Simulation summary

- YRhP (space group #194): PBEsol with the coupling to phonons electronic specific heat coefficient γ 8.30 mJ/(mol K²)